Simulation summary

Formula & Symmetry & Theory & Result \\
\hline
Y2N & R-3m & r²SCAN & unit-cell volume (hexagonal axes) 190.4 Å³; number of formula units Z 3 \\
TaFeCoBe & F-43m & r²SCAN & unit-cell volume (Z = 4) 183.8 Å³; volume per atom 11.49 Å³ \\